Computed values

compound  symmetry  system  functional  remark  result
TiCu$_4$Po$_4$  P$\bar{4}$3m, no. 215  -  DFT (r2SCAN)  -  density 8.03 g/cm3; ΔE vs. competing phases 132 meV/atom; cohesive energy 3.27 eV/atom
Rb$_3$PuV$_2$O$_8$  P$\bar{3}$m1, no. 164  -  hybrid DFT (HSE06)  -  calculated E$_g$^dir 2.48 eV
LaAlSeS  Pm, no. 6  under biaxial strain of +1.6% in the (001) plane, other dimensions fixed  HISS  -  minimum optical phonon frequency ω$_{min}$ at the Γ point (imaginary modes negative) 122.4 cm⁻¹
ZnBiO$_2$I  I4mm, no. 107  -  hybrid DFT (HSE06)  -  minimum optical phonon frequency ω$_{min}$ at the Γ point (imaginary modes negative) 44.58 cm⁻¹
ordered Cd$_{0.25}$Zn$_{0.75}$O  P3m1, no. 156  n-type conduction  HSE06 + SOC  -  Seebeck coefficient at 900 K and a carrier concentration of 1e+18 cm⁻³ -457 uV/K; Seebeck coefficient at 900 K and a carrier concentration of 1e+19 cm⁻³ -264 uV/K; Seebeck coefficient at 900 K and a carrier concentration of 1e+20 cm⁻³ -103 uV/K
Rb2Sn2AsBi  P3m1  on the lattice of Rb2Sn2SbBi  DFT-PBEsol  -  K$_0$ 17 GPa
A-type Eu$_2$O$_3$  -  -  DFT (r2SCAN)  -  electron effective mass in the ab plane 14 mₑ
ScGaO$_3$  C2/m, no. 12  -  DFT (r2SCAN)  -  V/N 12 A^3/atom
KCuRuF$_6$  C2, no. 5  -  DFT (r2SCAN)  -  n(K 3p) per atom summed over filled states 6.0; occupied K 3p band center relative to the valence band maximum -12.50 eV; n(Cu 3d) per atom summed over filled states 9.3; occupied Cu 3d band center relative to the valence band maximum -2.29 eV; n(Ru 4d) per atom summed over filled states 5.9; occupied Ru 4d band center relative to the valence band maximum -2.58 eV
BiCuO$_2$  P2$_1$/m, no. 11  chlorine-for-oxygen substitution (Cl$_{O}$), Wyckoff position 2e (0.8, 0.25, 0.92), at the chemical potential limit most favorable to the defect  r2SCAN+rVV10 with HSE06 band edges  -  formation energy (E$_F$ = E$_g$/2) 1.75 eV
VGaF6  R-3  +0.75% biaxial strain in the (0001) plane  hybrid DFT (HSE06)  -  calculated bandgap 3.7 eV
Ca$_4$Rh$_3$  C2/c, no. 15  -  DFT (r2SCAN)  -  average partial charge on calcium by Bader partitioning 1.26 e; average partial charge on rhodium by Bader partitioning -1.68 e
LaBi3Cr4O12  Pm  -  r2SCAN+U  -  largest local spin moment inside an integration sphere 2.40 Bohr magnetons; mean spin splitting ⟨ΔE$_s$⟩ of the filled bands (topmost 1 eV) 0.033 eV; mean spin-splitting energy over the first 1 eV of the unoccupied bands 0.021 eV; energy difference E$_{non}$-AM − E$_{AM}$ between the most stable non-altermagnetic and altermagnetic orders 2.6 meV per magnetic atom
Zn2InMg  P-1  -  DFT (LDA)  -  D(E) averaged from about 0.4 eV below to about 0.4 eV above E$_F$ 0.322 states/eV per atom
NiPtCu$_3$  Pnma, no. 62  -  DFT (r2SCAN)  -  μ_0M_s 0.10 T; DOS spin polarization at E$_F$ -46 %
Nb$_4$Rh$_4$Sn$_3$Sb  P$\bar{4}$3m, no. 215  biaxially strained by -1% in the (111) plane  hybrid DFT (HSE06)  -  V/N 19 A^3/atom
Pb2CeCrO6  P21/c  -  r2SCAN+U  -  μ_0M_s 0.17 T
Ta$_3$Cr$_2$  I4/mmm, no. 139  at the lattice parameters of Ta$_3$Mo$_2$  hybrid DFT (HSE06)  -  minimum optical phonon frequency ω$_{min}$ at the Γ point (imaginary modes negative) -57.60 cm⁻¹
Al2SeSBrCl  Pm  1 + 1 superlattice  CAM-B3LYP  -  median photon energy hν for optical transitions 11.69 eV
Ca$_2$Bi$_2$SbPO$_8$  Cm, no. 8  -  DFT (r2SCAN)  -  density 5.380 g/cm3; ⟨d$_{NN}$⟩ 2.045 Å; cell parameter a 11.26 Å; cell length b 3.431 Å; unit-cell parameter c 13.43 Å; conventional unit-cell parameter β 112.0 degrees
Fe$_6$BeGa  P4/mmm, no. 123  -  DFT-PBEsol  -  density 7.99 g/cm3; ΔE vs. competing phases 65 meV/atom; DOS at E$_F$ 0.92 per eV per atom
GeP  -  nanosheet, two stacked monolayers, same orientation, phosphorus above deeper-lying phosphorus  r2SCAN+D3(BJ)  -  bilayer binding energy 0.288 J/m²
VSeS  P3m1, no. 156  superlattice, 3/3 stacking  r2SCAN+D3(BJ)  doubtful  V/N 19 A^3/atom
CaMgAuAl  C2/m  -  DFT (r2SCAN)  -  interband ε$_2$ at 0.5 eV 74; interband ε$_2$ at 0.75 eV 49; interband ε$_2$ at 1 eV 32; interband ε$_2$ at 1.25 eV 25; interband ε$_2$ at 1.5 eV 23; interband ε$_2$ at 2 eV 16
α-HfMo$_2$O$_8$  -  hydrogen interstitial defect (H$_{i}$)  r2SCAN+rVV10 with HSE06 band edges  -  donor level (0/+) above E$_v$ 3.81 eV; donor level (0/+) below E$_c$ 0.85 eV
La$_6$Pt$_2$AsSe$_3$  C2/m, no. 12  -  r2SCAN+rVV10  -  maximum ρλ over the transport axes 65.6 ×10⁻¹⁶ Ω m²
In5SbAs4  I4/mmm  at 1 GPa  hybrid DFT (HSE06)  -  calculated bandgap 0.0 eV
Ta2Te4O13  P-1  -  DFT (r2SCAN)  -  E_above_hull 0.0 meV/atom; cohesive energy 5.08 eV/atom; density 6.48 g/cm3; ΔE$_f$ with SOC -1.810 eV/atom
GdFeO3-type SrRuO$_3$  -  for T = 600 K  DFT (r2SCAN)  -  κ$_L$,a 2.6 W/(m·K); lattice thermal conductivity along the b axis 2.4 W/(m·K); phonon thermal conductivity parallel to c 2.3 W/(m·K)
CdZn$_2$In$_2$O$_6$  R3m, no. 160  pressurized to 2.5 GPa  hybrid DFT (HSE06)  -  minimum optical phonon frequency ω$_{min}$ at the Γ point (imaginary modes negative) 44.41 cm⁻¹
wolframite-type NiMoO4  P2/c  (010) surface, ending in 2 O over Ni, from the bulk band edges  hybrid DFT (HSE06)  -  conduction band minimum below the vacuum level 4.1 eV
Hf$_6$IrSb$_2$  P31m, no. 157  neutral hafnium vacancy defect (Vac$_{Hf}$) (13-fold site), periodic cell with 27 atoms  hybrid DFT (HSE06)  -  D(E) averaged from about 0.4 eV below to about 0.4 eV above E$_F$ 0.563 states/eV per atom